1. Si, antimony–vacancy pair (E center) (Sb_Si–V_Si): HSE06 (+/0) level relative to the valence band maximum 0.19 eV, donor ionization energy (+/0) 0.95 eV, acceptor ionization energy (0/-) 0.77 eV, (0/-) level's depth below the conduction band minimum 0.37 eV, (-/2-) level relative to the valence band maximum 1.12 eV, (-/2-) level's depth below the conduction band minimum 0.02 eV
2. AlIn3Sb4 (#121), antisite antimony on the indium sublattice (Sb_In), Wyck. 4d, x/a = 0, y/b = 0.5, z/c = 0.25: r²SCAN+rVV10 with HSE06 band edges (remark: further charges may be stable) (2+/+) level relative to the valence band maximum 0.27 eV, (2+/+) level's depth below the conduction band minimum 0.56 eV, (+/0) level relative to the valence band maximum 0.65 eV, donor ionization energy (+/0) 0.18 eV
3. scheelite-type BaO4W (#88), hydrogen interstitial (H_i): r²SCAN with HSE06 band edges (+/-) level relative to the valence band maximum 4.11 eV, (+/-) level's depth below the conduction band minimum 2.20 eV
4. Be2N3P (#36), manganese replacing beryllium (Mn_Be): r²SCAN with HSE06 band edges (+/0) level relative to the valence band maximum 2.32 eV, donor ionization energy (+/0) 4.01 eV, acceptor ionization energy (0/-) 5.31 eV, (0/-) level's depth below the conduction band minimum 1.01 eV, (-/2-) level relative to the valence band maximum 5.76 eV, (-/2-) level's depth below the conduction band minimum 0.57 eV
5. HfO4Zr (#7), strontium replacing hafnium adjacent to tungsten replacing hafnium (Sr_Hf–W_Hf), ordered alloy structure: PBE0 (remark: some electrons of Sr_Hf–W_Hf(-5) may be the host's own; Sr_Hf–W_Hf(-5) may not be converged; some electrons of Sr_Hf–W_Hf(-6) may be the host's own; Sr_Hf–W_Hf(-6) may not be converged) (5-/6-) level relative to the valence band maximum 5.87 eV
6. ClInS4Sb2 (#12), magnesium replacing indium (Mg_In): r²SCAN+rVV10 with HSE06 band edges acceptor ionization energy (0/-) 0.01 eV, (0/-) level's depth below the conduction band minimum 2.19 eV
7. monoclinic HfO2, nitrogen replacing oxygen adjacent to an oxygen vacancy (N_O–V_O): HSE06 (4+/3+) level relative to the valence band maximum 1.23 eV, (4+/3+) level's depth below the conduction band minimum 4.46 eV, (3+/+) level relative to the valence band maximum 1.28 eV, (3+/+) level's depth below the conduction band minimum 4.41 eV, (+/0) level relative to the valence band maximum 4.04 eV, donor ionization energy (+/0) 1.65 eV
8. Al4BaO7 (#62), europium replacing barium (Eu_Ba): HSE06 (+/0) level relative to the valence band maximum 2.31 eV, donor ionization energy (+/0) 3.73 eV